formula	space group	case	method	remark	result	experiment
NaRbO	F-43m	-	DFT (PBEsol)	-	min. optical phonon freq. at Γ (imag. as negative) 134.0 cm-1; average high-frequency dielectric constant 3.526; photon energy at which the absorption coefficient reaches 10 μm⁻¹ 2.743 eV; reflectance at 589 nm 14.67 %; n(589 nm) 2.208; imaginary refractive index (589 nm) 0.245	-
LiHF2	R-3m	-	r2SCAN shifted to the HSE06 gap	-	long-wavelength limit of the optical refractive index n∞ 1.35; electronic contribution to the dielectric constant 1.83; n(589 nm) 1.36; Δn (long-wavelength limit) 0.090; birefringence at 589 nm 0.092; Abbe number Vd 140	refractive index = 1.408 (at 589 nm, greatest principal value)
Mo3Nb2	R-3m	-	PBEsol+DMFT	-	calculated energy gap 0.00 eV	-
AlIrU	P-62m	(10-10) surface, 17.7 Å film	DFT (r2SCAN)	doubtful	E_vac − EF 3.11 eV	-
LiGaO2(010)/CuZn(110) interface	-	-	r2SCAN+rVV10 with HSE06 band edges	-	n-type SBH 1.57 eV	-
half-Heusler RhHfAs	-	(110) surface, 8.5 Å film	GAM	-	E_vac − EF 3.83 eV	-
InZnCsP2	C2/m	(010) surface, 8.3 Å film	DFT (r2SCAN)	-	conduction band minimum below the vacuum level 2.88 eV	-
Cu5Ge	Cmmm	-	DFT (r2SCAN)	-	real part ε1 of the complex permittivity for 633 nm light -13; ε″(633 nm) 9.0	-
BeZn7Cu16Ge8S32	P-42m	-	r2SCANh	-	calculated energy gap 1.54 eV	-
C16H12Ca3N2O16	P-1	-	r2SCAN+rVV10 shifted to the HSE06 gap	-	index of refraction at 25° to the a-axis for a wavelength of 589 nm 1.53; refractive index (589 nm, 16° from c) 1.81; principal refractive index at 589 nm (29° from b) 1.84	-
silicon phosphorus aluminum oxide glass (Si0.61P0.25Al0.14O2.055)	-	-	r2SCAN+rVV10	a learned potential made the glass; the cells have voids	Cahill–Pohl κ_min at 300 K 0.99 W/(m K); high-temperature minimum thermal conductivity (Cahill model) 1.1 W/(m K); longitudinal sound velocity 5.41 km s⁻¹; transverse speed of sound 3.30 km s⁻¹	-
BiOF(001) covered by InP(100)	-	-	r2SCAN+rVV10	-	separation work 0.477 J/m^2; shortest nearest-neighbour distance across the interface 2.35 Å; interface dipole barrier 0.788 eV	-
ZnBeSi2As4	I-4	-	DFT (r2SCAN)	-	D_calc 4.42 g/cm³; energy above the convex hull of competing phases 9 meV atom⁻¹; E_coh 3.53 eV/atom	-
Al4GaAg	P21/m	-	DFT (r2SCAN)	-	reflectance at 450 nm 83 %; reflectance at 550 nm 83 %; reflectance at 633 nm 85 %; reflectance at 650 nm 85 %	-
HfZn2O4	Pnnm	-	DFT (r2SCAN)	-	magnetization M 0.00 μ_B/atom	-
MgZrPdAl	F-43m	-	DFT (r2SCAN)	-	mean atomic volume 17.9 Å³ per atom	-